Calculated properties

formula  space group  theory  volume per atom [Å3/atom]
KMn$_{4}$AsTe$_{3}$  #63  r²SCAN+rVV10  27.2
CsSnIF2  Cm  r2SCAN  31.9